Calculated properties

PtZrGe (Pnma) was studied in r²SCAN, where its elastic shear modulus equals 89 GPa and its Young's modulus equals 229 GPa.
Mobile electrons in antifluorite PbMg2 was studied in r2SCAN + SOC (remark: The undoped crystal's own electrons and holes change the coefficient by 10 μV/K or more up to 10²⁰ per cm³ at 300 K, up to 10²⁰ at 600 K and up to 10²⁰ at 900 K, and the second set's often at heavier doping and lower temperature too. Those values hang on the overlap, and on giving electrons and holes the same relaxation time. r2SCAN can close a real gap. HSE06 gives these bands no gap), where its S at carrier concentration 1e+18 cm⁻³ and T = 300 K equals -61 μV K⁻¹, its S at carrier concentration 1e+19 cm⁻³ and T = 300 K equals -64 μV K⁻¹, its S at carrier concentration 1e+20 cm⁻³ and T = 300 K equals -76 μV K⁻¹ and its S at carrier concentration 1e+21 cm⁻³ and T = 300 K equals -42 μV K⁻¹.
CaP6N12H4 (Cmce) was studied in r²SCAN, where its elastic shear modulus equals 74.5 GPa, its Young's modulus equals 180 GPa, its Poisson's ratio ν equals 0.21, its mass per unit volume equals 2.80 g cm⁻³, its modulus of hydrostatic compression equals 102 GPa and its Ranganathan–Ostoja-Starzewski anisotropy index equals 0.22.
AlGaP2 (P3m1) was studied in PBEsol (remark: without LO-TO splitting), where its highest Γ-point phonon frequency equals 436 cm⁻¹.
Rh6Y5Ca (Immm) was studied in r²SCAN, where its electronic density of states at the Fermi level N(EF) equals 0.36 per eV per atom.
HfInSe2 (R3m) was studied in r2SCAN+rVV10, where its real part of the dielectric function at 633 nm equals 8.9 and its Im(ε) at 633 nm equals 3.6.
Within r²SCAN, the (001) surface of β-WB (Cmcm) (WB termination above WB) is found to have a surface energy of 3.6 J/m2.
Within r²SCAN, NbLa2CaO6 (R-3) is found to have a spin splitting between the valence band edges of 3.57 eV and a CBM offset between the two spin channels of 0.00 eV.
Within r2SCAN+rVV10 shifted to the HSE06 gap, Ga2CaSe4 (I422) is found to have a refractive index perpendicular to the c axis at 589 nm of 2.59 and a refractive index nc at 589 nm of 2.85.
A Cu-for-Ni substitution in delta-Ni2Al3 (P-3m1) (1 in 18) was studied in r2SCAN+rVV10, where its average DOS within approximately ±0.4 eV of the Fermi level equals 0.245 states/eV per atom.
S0.76As0.24 glass was studied in r2SCAN+rVV10 (remark: a learned potential made the glass; its conductivities tend to be high), where its Cahill-Pohl minimum thermal conductivity at 300 K equals 0.32 W/m-K, its Cahill–Pohl κ_min(T → ∞) equals 0.33 W/m-K, its longitudinal acoustic velocity equals 2.53 km/s and its shear-wave velocity VS equals 1.35 km/s.
A complex of a B vacancy and a Be-for-B substitution in h-BN (P6_3/mmc) was studied in r²SCAN (remark: Be_B–v_B(0) can rearrange into a lower defect; Be_B–v_B(0) has rearranged away from the named sites; Be_B–v_B can rearrange into a lower defect), where its acceptor level (0/-1) above Ev equals 1.30 eV.
Pb7TeO13 (R3m) was studied in r²SCAN, where its in-plane (ab) electron effective mass equals 0.47 m_e and its electron m* (∥ c) equals 0.70 m_e.
YCo3B2 (P6/mmm) was studied in r²SCAN, where its lowest q = 0 optical phonon frequency ν_opt (minus sign if imaginary) equals 169.8 cm⁻¹.
copper tungsten sulfide (001)/lithium fluoride (100) was studied in r2SCAN+rVV10 with HSE06 band edges, where its VBM of Cu2WS4 relative to LiF equals 3.00 eV and its CBM of Cu2WS4 relative to LiF equals -6.54 eV.
P-type carriers in UCaSr2O6 (P2_1/c) was studied in r2SCAN + SOC, where its S at carrier concentration 1e+18 cm⁻³ and T = 900 K equals 807 μV K⁻¹, its S at carrier concentration 1e+19 cm⁻³ and T = 900 K equals 608 μV K⁻¹, its S at carrier concentration 1e+20 cm⁻³ and T = 900 K equals 410 μV K⁻¹ and its S at carrier concentration 1e+21 cm⁻³ and T = 900 K equals 213 μV K⁻¹.
Within rVV10, VPb2Br6 (C2/m) (on the lattice of VPb2I6) is found to have a total magnetic moment per atom of 0.3 μB/atom.
Within r2SCAN+rVV10, RhAuBi6 (C2/m) is found to have an electronic density of states at the Fermi level N(EF) of 0.53 per eV per atom.
Ga16Ni7Ti6 (Fm-3m) was studied in r²SCAN, where its reflectance at 450 nm equals 49 %, its reflectance at 550 nm equals 54 %, its reflectance at 633 nm equals 57 % and its reflectance at 650 nm equals 57 %.
Sn2AgLa (P4/nmm) was studied in r²SCAN, where its atomic volume equals 27 Å^3/atom.
monoclinic MnCuO2 was studied in r2SCAN+U, where its effective mass mn* for electrons 2° away from the c axis equals 0.97 m_e, its effective electron mass in the b direction equals 0.99 m_e and its effective mass of conduction electrons along a direction inclined 2° to the reciprocal lattice vector a* equals 2.3 m_e.
Within r2SCAN+rVV10, RbAuUSeS2 (Cmcm) is found to have a total magnetic moment per atom of 0.0 μB/atom.
Within r2SCAN+rVV10, AgAu2SnTe4 (I-42m) is found to have a reflectance at 450 nm of 32 %, a reflectance at 550 nm of 27 %, a reflectance at 633 nm of 25 % and a reflectance at 650 nm of 26 %.
Within r²SCAN, Pa3P4 (I-43d) is found to have a minimum protactinium–phosphorus bond distance d_min of 2.83 Å.